When p-type transport in BaTi6O13 in P-1, #2 is calculated with r²SCAN+SOC, the S at carrier concentration 1e+18 cm⁻³ and T = 600 K is 760 μV/K, the S at carrier concentration 1e+19 cm⁻³ and T = 600 K is 561 μV/K, the S at carrier concentration 1e+20 cm⁻³ and T = 600 K is 364 μV/K and the S at carrier concentration 1e+21 cm⁻³ and T = 600 K is 180 μV/K.
When p-type transport in In2F3 in C2/m, #12 is calculated with r²SCAN+SOC, the S at carrier concentration 1e+18 cm⁻³ and T = 600 K is 618 μV/K, the S at carrier concentration 1e+19 cm⁻³ and T = 600 K is 421 μV/K, the S at carrier concentration 1e+20 cm⁻³ and T = 600 K is 229 μV/K and the S at carrier concentration 1e+21 cm⁻³ and T = 600 K is 69 μV/K.
When p-type transport in CaSn2Se3 in Immm, #71 is calculated with r²SCAN+SOC (remark: The undoped crystal's own electrons and holes change the coefficient by 10 μV/K or more up to 10¹⁹ per cm³ at 900 K, and the second set's often at heavier doping and lower temperature too. Those values hang on the gap, and on giving electrons and holes the same relaxation time. r2SCAN usually makes a gap too narrow. HSE06 gives these bands a gap of 0.72 eV), the S at carrier concentration 1e+18 cm⁻³ and T = 600 K is 425 μV/K, the S at carrier concentration 1e+19 cm⁻³ and T = 600 K is 246 μV/K, the S at carrier concentration 1e+20 cm⁻³ and T = 600 K is 116 μV/K and the S at carrier concentration 1e+21 cm⁻³ and T = 600 K is 78 μV/K.
We ran r²SCAN+SOC on mobile electrons in BaTe2 in Pnma, #62 (remark: The undoped crystal's own electrons and holes change the coefficient by 10 μV/K or more up to 10¹⁸ per cm³ at 600 K and up to 10¹⁹ at 900 K, and the second set's often at heavier doping and lower temperature too. Those values hang on the gap, and on giving electrons and holes the same relaxation time. r2SCAN usually makes a gap too narrow. HSE06 gives these bands a gap of 0.76 eV) and found that its S at carrier concentration 1e+18 cm⁻³ and T = 600 K is -438 μV/K, its S at carrier concentration 1e+19 cm⁻³ and T = 600 K is -396 μV/K, its S at carrier concentration 1e+20 cm⁻³ and T = 600 K is -206 μV/K and its S at carrier concentration 1e+21 cm⁻³ and T = 600 K is -56 μV/K.
We ran r²SCAN+SOC on p-type transport in rock salt MgO and found that its S at carrier concentration 1e+18 cm⁻³ and T = 600 K is 797 μV/K, its S at carrier concentration 1e+19 cm⁻³ and T = 600 K is 599 μV/K, its S at carrier concentration 1e+20 cm⁻³ and T = 600 K is 402 μV/K and its S at carrier concentration 1e+21 cm⁻³ and T = 600 K is 213 μV/K.
We ran r²SCAN+SOC on holes in In2MoO6 in P42/mnm (remark: The undoped crystal's own electrons and holes change the coefficient by 10 μV/K or more up to 10¹⁸ per cm³ at 900 K, and the second set's often at heavier doping and lower temperature too. Those values hang on the gap, and on giving electrons and holes the same relaxation time. r2SCAN usually makes a gap too narrow. HSE06 gives these bands a gap of 2.32 eV) and found that its S at carrier concentration 1e+18 cm⁻³ and T = 600 K is 682 μV/K, its S at carrier concentration 1e+19 cm⁻³ and T = 600 K is 484 μV/K, its S at carrier concentration 1e+20 cm⁻³ and T = 600 K is 290 μV/K and its S at carrier concentration 1e+21 cm⁻³ and T = 600 K is 128 μV/K.
We ran HSE06+SOC on mobile electrons in PtSe2 in R-3m, #166 and found that its S at carrier concentration 1e+18 cm⁻³ and T = 600 K is -366 μV/K, its S at carrier concentration 1e+19 cm⁻³ and T = 600 K is -453 μV/K, its S at carrier concentration 1e+20 cm⁻³ and T = 600 K is -273 μV/K and its S at carrier concentration 1e+21 cm⁻³ and T = 600 K is -114 μV/K.
We ran HSE06+SOC on mobile electrons in ScHCl in R-3m, #166 and found that its S at carrier concentration 1e+18 cm⁻³ and T = 600 K is -33 μV/K, its S at carrier concentration 1e+19 cm⁻³ and T = 600 K is -34 μV/K, its S at carrier concentration 1e+20 cm⁻³ and T = 600 K is -37 μV/K and its S at carrier concentration 1e+21 cm⁻³ and T = 600 K is -51 μV/K.
We ran HSE06+SOC on p-type transport in ceria (CeO2) and found that its S at carrier concentration 1e+18 cm⁻³ and T = 600 K is 846 μV/K, its S at carrier concentration 1e+19 cm⁻³ and T = 600 K is 648 μV/K, its S at carrier concentration 1e+20 cm⁻³ and T = 600 K is 450 μV/K and its S at carrier concentration 1e+21 cm⁻³ and T = 600 K is 256 μV/K.
We ran HSE06+SOC on electrons in ThReB4 in Cmmm and found that its S at carrier concentration 1e+18 cm⁻³ and T = 600 K is -8 μV/K, its S at carrier concentration 1e+19 cm⁻³ and T = 600 K is -8 μV/K, its S at carrier concentration 1e+20 cm⁻³ and T = 600 K is -8 μV/K and its S at carrier concentration 1e+21 cm⁻³ and T = 600 K is -7 μV/K.
We ran HSE06+SOC on holes in La2Pt2O7 in Fd-3m (remark: The holes are so heavy that they may hop rather than move in bands, which the calculation assumes) and found that its S at carrier concentration 1e+18 cm⁻³ and T = 600 K is 854 μV/K, its S at carrier concentration 1e+19 cm⁻³ and T = 600 K is 656 μV/K, its S at carrier concentration 1e+20 cm⁻³ and T = 600 K is 458 μV/K and its S at carrier concentration 1e+21 cm⁻³ and T = 600 K is 259 μV/K.
When holes in TmBi2O4I in P4/mmm is calculated with HSE06, the S at carrier concentration 1e+18 cm⁻³ and T = 600 K is 665 μV/K, the S at carrier concentration 1e+19 cm⁻³ and T = 600 K is 467 μV/K, the S at carrier concentration 1e+20 cm⁻³ and T = 600 K is 270 μV/K and the S at carrier concentration 1e+21 cm⁻³ and T = 600 K is 97 μV/K.
We ran r²SCAN+SOC on p-type transport in C11H9CuIN3O in P-1, #2 (remark: The undoped crystal's own electrons and holes change the coefficient by 10 μV/K or more up to 10¹⁹ per cm³ at 900 K, and the second set's often at heavier doping and lower temperature too. Those values, of which some even have their sign reversed, hang on the gap, and on giving electrons and holes the same relaxation time. r2SCAN usually makes a gap too narrow. HSE06 gives these bands a gap of 2.62 eV; The holes are so heavy that they may hop rather than move in bands, which the calculation assumes) and found that its S at carrier concentration 1e+19 cm⁻³ and T = 600 K is 515 μV/K and its S at carrier concentration 1e+20 cm⁻³ and T = 600 K is 315 μV/K.
We ran HSE06+SOC on p-type transport in Na3As-type Rb3Sb and found that its S at carrier concentration 1e+18 cm⁻³ and T = 600 K is -164 μV/K, its S at carrier concentration 1e+19 cm⁻³ and T = 600 K is 562 μV/K, its S at carrier concentration 1e+20 cm⁻³ and T = 600 K is 401 μV/K and its S at carrier concentration 1e+21 cm⁻³ and T = 600 K is 200 μV/K.
When p-type transport in ZnInAlSe4 in I-4, #82 is calculated with HSE06+SOC, the S at carrier concentration 1e+18 cm⁻³ and T = 600 K is 648 μV/K, the S at carrier concentration 1e+19 cm⁻³ and T = 600 K is 452 μV/K, the S at carrier concentration 1e+20 cm⁻³ and T = 600 K is 274 μV/K and the S at carrier concentration 1e+21 cm⁻³ and T = 600 K is 132 μV/K.
We ran r²SCAN+SOC on holes in TmCuSn in P63/mmc (remark: The undoped crystal's own electrons and holes change the coefficient by 10 μV/K or more up to 10²¹ per cm³ at 300 K, up to 10²¹ at 600 K and up to 10²¹ at 900 K, and the second set's often at heavier doping and lower temperature too. Those values, of which some even have their sign reversed, hang on the overlap, and on giving electrons and holes the same relaxation time. r2SCAN can close a real gap. In the DFT code and without spin-orbit coupling, HSE06 gives these bands no gap) and found that its S at carrier concentration 1e+18 cm⁻³ and T = 600 K is -4 μV/K, its S at carrier concentration 1e+19 cm⁻³ and T = 600 K is -4 μV/K, its S at carrier concentration 1e+20 cm⁻³ and T = 600 K is -4 μV/K and its S at carrier concentration 1e+21 cm⁻³ and T = 600 K is -3 μV/K.
We ran r²SCAN+SOC on mobile electrons in Sb4Se3 in R-3m, #166 (remark: The undoped crystal's own electrons and holes change the coefficient by 10 μV/K or more up to 10¹⁹ per cm³ at 300 K, up to 10²⁰ at 600 K and up to 10²⁰ at 900 K, and the second set's often at heavier doping and lower temperature too. Those values, of which some even have their sign reversed, hang on the gap, and on giving electrons and holes the same relaxation time. r2SCAN usually makes a gap too narrow. HSE06 gives these bands a gap of 0.04 eV) and found that its S at carrier concentration 1e+18 cm⁻³ and T = 600 K is 16 μV/K, its S at carrier concentration 1e+19 cm⁻³ and T = 600 K is -23 μV/K, its S at carrier concentration 1e+20 cm⁻³ and T = 600 K is -165 μV/K and its S at carrier concentration 1e+21 cm⁻³ and T = 600 K is -61 μV/K.
We ran r²SCAN+SOC on p-type transport in LaGeS3 in P21/c, #14 and found that its S at carrier concentration 1e+18 cm⁻³ and T = 600 K is 614 μV/K, its S at carrier concentration 1e+19 cm⁻³ and T = 600 K is 416 μV/K, its S at carrier concentration 1e+20 cm⁻³ and T = 600 K is 226 μV/K and its S at carrier concentration 1e+21 cm⁻³ and T = 600 K is 81 μV/K.
We ran HSE06+SOC on p-type transport in K2WO4 in C2/m, #12 and found that its S at carrier concentration 1e+18 cm⁻³ and T = 600 K is 734 μV/K, its S at carrier concentration 1e+19 cm⁻³ and T = 600 K is 536 μV/K, its S at carrier concentration 1e+20 cm⁻³ and T = 600 K is 339 μV/K and its S at carrier concentration 1e+21 cm⁻³ and T = 600 K is 154 μV/K.
We ran r²SCAN+SOC on p-type transport in BaTiGeO5 in C2/c, #15 and found that its S at carrier concentration 1e+18 cm⁻³ and T = 600 K is 837 μV/K, its S at carrier concentration 1e+19 cm⁻³ and T = 600 K is 638 μV/K, its S at carrier concentration 1e+20 cm⁻³ and T = 600 K is 440 μV/K and its S at carrier concentration 1e+21 cm⁻³ and T = 600 K is 243 μV/K.
When mobile electrons in Hg3Te2Cl2 in I213, #199 is calculated with HSE06+SOC, the S at carrier concentration 1e+18 cm⁻³ and T = 600 K is -606 μV/K, the S at carrier concentration 1e+19 cm⁻³ and T = 600 K is -409 μV/K, the S at carrier concentration 1e+20 cm⁻³ and T = 600 K is -218 μV/K and the S at carrier concentration 1e+21 cm⁻³ and T = 600 K is -73 μV/K.
We ran r²SCAN+SOC on mobile electrons in BaLaMgTaO6 in F-43m, #216 (remark: The electrons are so heavy that they may hop rather than move in bands, which the calculation assumes) and found that its S at carrier concentration 1e+18 cm⁻³ and T = 600 K is -894 μV/K, its S at carrier concentration 1e+19 cm⁻³ and T = 600 K is -696 μV/K, its S at carrier concentration 1e+20 cm⁻³ and T = 600 K is -498 μV/K and its S at carrier concentration 1e+21 cm⁻³ and T = 600 K is -299 μV/K.
We ran r²SCAN+SOC on p-type transport in aluminate sodalite Sr4Al6O12S (remark: The holes are so heavy that they may hop rather than move in bands, which the calculation assumes) and found that its S at carrier concentration 1e+18 cm⁻³ and T = 600 K is 818 μV/K, its S at carrier concentration 1e+19 cm⁻³ and T = 600 K is 620 μV/K, its S at carrier concentration 1e+20 cm⁻³ and T = 600 K is 421 μV/K and its S at carrier concentration 1e+21 cm⁻³ and T = 600 K is 218 μV/K.
We ran HSE06+SOC on p-type transport in Cd4SiS6 in Cc, #9 and found that its S at carrier concentration 1e+18 cm⁻³ and T = 600 K is 715 μV/K, its S at carrier concentration 1e+19 cm⁻³ and T = 600 K is 517 μV/K, its S at carrier concentration 1e+20 cm⁻³ and T = 600 K is 323 μV/K and its S at carrier concentration 1e+21 cm⁻³ and T = 600 K is 150 μV/K.
When holes in chalcopyrite ZnGeSb2 in I-42d is calculated with r²SCAN+SOC (remark: The undoped crystal's own electrons and holes change the coefficient by 10 μV/K or more up to 10¹⁸ per cm³ at 300 K, up to 10¹⁹ at 600 K and up to 10²⁰ at 900 K, and the second set's often at heavier doping and lower temperature too. Those values, of which some even have their sign reversed, hang on the gap, and on giving electrons and holes the same relaxation time. r2SCAN usually makes a gap too narrow. HSE06 gives these bands a gap of 0.47 eV), the S at carrier concentration 1e+18 cm⁻³ and T = 600 K is -81 μV/K, the S at carrier concentration 1e+19 cm⁻³ and T = 600 K is 119 μV/K and the S at carrier concentration 1e+20 cm⁻³ and T = 600 K is 121 μV/K.
When p-type transport in Ag2HgSnTeS3 in Cm, #8 is calculated with r²SCAN+SOC (remark: The undoped crystal's own electrons and holes change the coefficient by 10 μV/K or more up to 10¹⁹ per cm³ at 300 K, up to 10²⁰ at 600 K and up to 10²⁰ at 900 K, and the second set's often at heavier doping and lower temperature too. Those values, of which some even have their sign reversed, hang on the gap, and on giving electrons and holes the same relaxation time. r2SCAN usually makes a gap too narrow. HSE06 gives these bands a gap of 0.66 eV), the S at carrier concentration 1e+18 cm⁻³ and T = 600 K is -61 μV/K, the S at carrier concentration 1e+19 cm⁻³ and T = 600 K is 86 μV/K, the S at carrier concentration 1e+20 cm⁻³ and T = 600 K is 262 μV/K and the S at carrier concentration 1e+21 cm⁻³ and T = 600 K is 99 μV/K.
We ran HSE06+SOC on p-type transport in ordered Sr0.75Ca0.25HfO3 in Pm, #6 and found that its S at carrier concentration 1e+18 cm⁻³ and T = 600 K is 832 μV/K, its S at carrier concentration 1e+19 cm⁻³ and T = 600 K is 634 μV/K, its S at carrier concentration 1e+20 cm⁻³ and T = 600 K is 436 μV/K and its S at carrier concentration 1e+21 cm⁻³ and T = 600 K is 246 μV/K.
When mobile electrons in Ca(OH)2 in C2/c, #15 is calculated with r²SCAN+SOC, the S at carrier concentration 1e+18 cm⁻³ and T = 600 K is -493 μV/K, the S at carrier concentration 1e+19 cm⁻³ and T = 600 K is -297 μV/K and the S at carrier concentration 1e+20 cm⁻³ and T = 600 K is -124 μV/K.
We ran r²SCAN+SOC on p-type transport in NiPd3S4 in P42/m, #84 (remark: The undoped crystal's own electrons and holes change the coefficient by 10 μV/K or more up to 10¹⁸ per cm³ at 300 K, up to 10²⁰ at 600 K and up to 10²¹ at 900 K, and the second set's often at heavier doping and lower temperature too. Those values, of which some even have their sign reversed, hang on the gap, and on giving electrons and holes the same relaxation time. r2SCAN usually makes a gap too narrow. HSE06 gives these bands a gap of 1.06 eV) and found that its S at carrier concentration 1e+18 cm⁻³ and T = 600 K is -207 μV/K, its S at carrier concentration 1e+19 cm⁻³ and T = 600 K is -146 μV/K, its S at carrier concentration 1e+20 cm⁻³ and T = 600 K is 278 μV/K and its S at carrier concentration 1e+21 cm⁻³ and T = 600 K is 184 μV/K.
When mobile electrons in SrCaZnAsP in Cmc21, #36 is calculated with HSE06+SOC, the S at carrier concentration 1e+18 cm⁻³ and T = 600 K is -487 μV/K, the S at carrier concentration 1e+19 cm⁻³ and T = 600 K is -292 μV/K and the S at carrier concentration 1e+20 cm⁻³ and T = 600 K is -124 μV/K.
We ran r²SCAN+SOC on electrons in Y3MgAlS7 in P63 and found that its S at carrier concentration 1e+18 cm⁻³ and T = 600 K is -711 μV/K, its S at carrier concentration 1e+19 cm⁻³ and T = 600 K is -512 μV/K, its S at carrier concentration 1e+20 cm⁻³ and T = 600 K is -314 μV/K and its S at carrier concentration 1e+21 cm⁻³ and T = 600 K is -117 μV/K.
When holes in ZnSnTeO6 in P321 is calculated with HSE06+SOC, the S at carrier concentration 1e+18 cm⁻³ and T = 600 K is 815 μV/K, the S at carrier concentration 1e+19 cm⁻³ and T = 600 K is 617 μV/K, the S at carrier concentration 1e+20 cm⁻³ and T = 600 K is 419 μV/K and the S at carrier concentration 1e+21 cm⁻³ and T = 600 K is 225 μV/K.